First-principles data

r2SCAN+rVV10 predicts that S1 Se2 Te3 Zr3 in Cm, #8 has a density of 5.497 g/cm3, an avg. NN distance r_NN of 2.703 Å, a cell parameter a of 14.58 Å, a lattice parameter b of 3.858 Å, a cell length c of 9.590 Å and a lattice angle β of the conventional cell of 108.5 deg.
PBEsol gives P1 Rh1 Ta1 in Pnma, #62 a density of 12.56 g/cm3, a formation energy with respect to competing phases of -11 meV/atom and a N(E_F) of 0.63 per eV per atom.
r²SCAN gives Pd1 Sc2 Si2 in P4/mbm, #127 a density of 4.958 g/cm3, an avg. NN distance r_NN of 2.558 Å, a cell parameter a of 6.363 Å, a cell length c of 4.177 Å and an average of the 4 shortest interatomic distances from the Pd site of 2.477 Å.
r²SCAN gives Ag1 Au1 Se2 in C2/m, #12 a density of 8.276 g/cm3, an avg. NN distance r_NN of 2.519 Å, a cell parameter a of 8.014 Å, a lattice parameter b of 3.720 Å, a cell length c of 6.771 Å and a lattice angle β of the conventional cell of 113.1 deg.
r2SCAN+rVV10 predicts that melt-quenched amorphous Sb0.33Te0.54Se0.13 (remark: a learned potential made the glass) has a density of 5.738 g/cm3, an elastic modulus (E) of 19.582 GPa, an average atomic coordination of 2.614, an average nearest-neighbor bond length of 2.844 Å and a formation energy of -0.024 eV/atom.
r2SCAN+rVV10 predicts that Y2ZrGeSe6 in Pnnm has a density of 5.68 g/cm3, a formation energy with respect to competing phases of 64 meV/atom and an E_coh per atom of 5.05 eV/atom.
r2SCAN+rVV10 predicts that melt-quenched amorphous As0.29Te0.71 (remark: a learned potential made the glass) has a density of 5.486 g/cm3, an average atomic coordination of 2.40, an average nearest-neighbor bond length of 2.703 Å and a formation energy of 0.119 eV/atom.
r2SCAN+rVV10 predicts that melt-quenched amorphous silicon oxynitride (N/(N+O) = 0.26) (remark: a learned potential made the glass; the cells have voids) has a density of 2.44 g/cm3.